Simulation summary

compound & symmetry & theory & cell volume V [Å³] & number of atoms in the cell \\
\hline
InAlSe2Te & Cm, No. 8 & HSE06+D3(BJ) & 246.0 & 10 \\